At the r²SCAN level, CuTa4Ge (No. 97) shows an energy below which phonons contribute half of the electrical resistivity at 77 K of 13 meV.
At the r²SCAN level, Zr3NiN (Cmcm) shows an energy below which phonons contribute half of the electrical resistivity at 77 K of 18 meV.
At the PBEsol + spin-orbit coupling level, L12 ZrIr3 (Pm-3m) shows an energy below which phonons contribute half of the electrical resistivity at 77 K of 17 meV.